First-principles data

Formula  Space group  Method  Result
intermetallic Sc₂Pt₉Ga  No. 123  DFT-r2SCAN  scandium electric field gradient (V_zz) -0.01 ×10²¹ V/m²; gallium electric field gradient (V_zz) -0.08 ×10²¹ V/m²; asymmetry parameter of the electric field gradient at Ga 0.00; absolute value of eQV_zz/h at the gallium nucleus 0.319 MHz; highest-frequency Ga NQR line 0.160 MHz
lithium silver scandium fluoride (LiAg₂ScF₆)  No. 14  DFT-r2SCAN  scandium electric field gradient (V_zz) 0.26 ×10²¹ V/m²; asymmetry parameter of the electric field gradient at Sc 0.88; absolute value of eQV_zz/h at the scandium nucleus 1.37 MHz; highest-frequency Sc NQR line 0.270 MHz
intermetallic CuInGa₃  No. 11  DFT-r2SCAN  copper electric field gradient (V_zz) -1.20 ×10²¹ V/m²; asymmetry parameter of the electric field gradient at Cu 0.26; absolute value of eQV_zz/h at the copper nucleus 6.40 MHz; highest-frequency Cu NQR line 3.24 MHz; indium electric field gradient (V_zz) 7.43 ×10²¹ V/m²; asymmetry parameter of the electric field gradient at In 0.50
intermetallic MgBi₂  No. 63  r2SCAN+rVV10  magnesium electric field gradient (V_zz) 0.60 ×10²¹ V/m²; asymmetry parameter of the electric field gradient at Mg 0.04; absolute value of eQV_zz/h at the magnesium nucleus 2.90 MHz; highest-frequency Mg NQR line 0.871 MHz; bismuth electric field gradient (V_zz) 24.8 ×10²¹ V/m²; asymmetry parameter of the electric field gradient at Bi 0.55
strontium copper selenide (SrCu₂Se₂)  No. 139  DFT-r2SCAN  strontium electric field gradient (V_zz) -0.067 ×10²¹ V/m²; asymmetry parameter of the electric field gradient at Sr 0.00; absolute value of eQV_zz/h at the strontium nucleus 0.495 MHz; highest-frequency Sr NQR line 0.083 MHz; copper electric field gradient (V_zz) -0.22 ×10²¹ V/m²; asymmetry parameter of the electric field gradient at Cu 0.00
intermetallic FePd₆Ag₃  No. 11  DFT-r2SCAN  iron electric field gradient (V_zz) -1.26 ×10²¹ V/m²; asymmetry parameter of the electric field gradient at Fe 0.41
Ru₂SeS₃  No. 4  DFT-r2SCAN  selenium electric field gradient (V_zz) 34.4 ×10²¹ V/m²; asymmetry parameter of the electric field gradient at Se 0.01
intermetallic Mg₁₄MnZn  No. 187  DFT-r2SCAN  manganese electric field gradient (V_zz) -0.43 ×10²¹ V/m²; asymmetry parameter of the electric field gradient at Mn 0.00; absolute value of eQV_zz/h at the manganese nucleus 3.47 MHz; highest-frequency Mn NQR line 1.04 MHz
intermetallic Y₂PdIn  No. 123  DFT-r2SCAN  yttrium electric field gradient (V_zz) 1.20 ×10²¹ V/m²; asymmetry parameter of the electric field gradient at Y 0.00; palladium electric field gradient (V_zz) 2.46 ×10²¹ V/m²; asymmetry parameter of the electric field gradient at Pd 0.00; absolute value of eQV_zz/h at the palladium nucleus 39.2 MHz; highest-frequency Pd NQR line 11.8 MHz
C₁₄H₁₄CuIN₂O₂  No. 7  r2SCAN+rVV10  copper electric field gradient (V_zz) 5.01 ×10²¹ V/m²; asymmetry parameter of the electric field gradient at Cu 0.96; absolute value of eQV_zz/h at the copper nucleus 26.7 MHz; highest-frequency Cu NQR line 15.2 MHz; iodine electric field gradient (V_zz) -17.8 ×10²¹ V/m²; asymmetry parameter of the electric field gradient at I 0.67
Bi2ClF5  Immm  DFT-r2SCAN  bismuth electric field gradient (V_zz) 9.23 ×10²¹ V/m²; asymmetry parameter of the electric field gradient at Bi 0.87; absolute value of eQV_zz/h at the bismuth nucleus 94.1 MHz; highest-frequency Bi NQR line 14.7 MHz; chlorine electric field gradient (V_zz) -8.90 ×10²¹ V/m²; asymmetry parameter of the electric field gradient at Cl 0.18
EuFe2As2  I4/mmm  DFT-r2SCAN  europium electric field gradient (V_zz) 3.16 ×10²¹ V/m²; asymmetry parameter of the electric field gradient at Eu 0.58; absolute value of eQV_zz/h at the europium nucleus 69.0 MHz; highest-frequency Eu NQR line 19.6 MHz; iron electric field gradient (V_zz) -2.77 ×10²¹ V/m²; asymmetry parameter of the electric field gradient at Fe 0.96
intermetallic BaZnAl₃  No. 107  DFT-r2SCAN  barium electric field gradient (V_zz) 3.65 ×10²¹ V/m²; asymmetry parameter of the electric field gradient at Ba 0.00; absolute value of eQV_zz/h at the barium nucleus 20.8 MHz; highest-frequency Ba NQR line 10.4 MHz; zinc electric field gradient (V_zz) -1.02 ×10²¹ V/m²; asymmetry parameter of the electric field gradient at Zn 0.00
intermetallic Ti₄Ru₅Sn  No. 123  DFT-r2SCAN  tin electric field gradient (V_zz) -7.25 ×10²¹ V/m²; asymmetry parameter of the electric field gradient at Sn 0.00
intermetallic Rh₇Sn  No. 225  DFT-r2SCAN  tin electric field gradient (V_zz) 0.00 ×10²¹ V/m²
Pt₂GeSi  No. 11  DFT-r2SCAN  germanium electric field gradient (V_zz) -7.15 ×10²¹ V/m²; asymmetry parameter of the electric field gradient at Ge 0.99; absolute value of eQV_zz/h at the germanium nucleus 33.9 MHz; highest-frequency Ge NQR line 5.17 MHz; silicon electric field gradient (V_zz) -3.04 ×10²¹ V/m²; asymmetry parameter of the electric field gradient at Si 0.78